{"formula": "β-Li2TiO3", "sg": "C2/c", "xc": "DFT-r2SCAN", "mean on site force constant (Li) [N/m]": 55, "mean on site force constant (Ti) [N/m]": 363, "mean on site force constant (O) [N/m]": 205}